tetraphosphorus heptoxide (110) (P21/c)
functional: r²SCAN+rVV10
surface energy: 0.1 J/m2

Zn3Ir4Si (100) (I4/mmm)
functional: r²SCAN
surface energy: 2.0 J/m2

SnIn2ZnN4 (102) (I-42m)
functional: r²SCAN
surface energy: 1.6 J/m2

SnMg5Y6 (150) (Cmmm)
functional: r²SCAN
surface energy: 1.1 J/m2

indium vanadate (001) (Pnc2)
functional: r²SCAN
remark: may be polar
surface energy: 0.8 J/m2

AuCoF6 (-212) (P-1), top layer a half layer of F, then a half layer of F and F
functional: r²SCAN+U+rVV10
surface energy: 0.5 J/m2

La2Te (101) (Pnma)
functional: r²SCAN+rVV10
surface energy: 0.8 J/m2

orthorhombic zinc monoantimonide (010)
functional: r²SCAN
surface energy: 0.4 J/m2

magnesium sesquicarbide (010) (C2/m), top layer Mg2C3, then Mg2C3
functional: r²SCAN
surface energy: 0.8 J/m2

Ta5VRe4 (P4/mmm), (105) surface
functional: PBEsol
surface energy: 3.2 J/m2

Pd3RaP2 (201) (C2/m)
functional: r²SCAN
surface energy: 0.7 J/m2

LiMg2Ag2 (Cmcm), (150) surface
functional: r²SCAN
surface energy: 0.9 J/m2

ZnCoMn2 (110) (P4mm), film thickness 4.0 Å
functional: PBEsol
surface energy: 2.4 J/m2

Al3PdF12 (10-2) (P-1)
functional: r²SCAN
surface energy: 0.8 J/m2

ZrTi2O6 (P1), (01-1) surface
functional: r²SCAN
surface energy: 1.2 J/m2

Al2Au10Ca (010) (Fmmm)
functional: r²SCAN
surface energy: 0.8 J/m2

AlSi3C3N (010) (Pmm2)
functional: r²SCAN
surface energy: 2.9 J/m2

ZnLi4N2 (11-20) (R-3m), film thickness 7.2 Å
functional: HSE06
surface energy: 0.8 J/m2

GaInCs2F6 (01-12) (R-3m)
functional: r²SCAN+rVV10
surface energy: 0.2 J/m2

SiO4S (010) (Pna21)
functional: r²SCAN+rVV10
surface energy: 0.7 J/m2

La3Pt2NiIn3 (P-62m), (10-10) surface, 6.6 Å film
functional: PBEsol
surface energy: 1.2 J/m2

CaSrSi (100) (Pnma)
functional: r²SCAN
surface energy: 0.7 J/m2

Ru5Ir (P-62m), (0001) surface
functional: r²SCAN
surface energy: 2.8 J/m2

Zn4Y8Ba5O21 (332) (I4/m)
functional: r²SCAN+rVV10
surface energy: 1.4 J/m2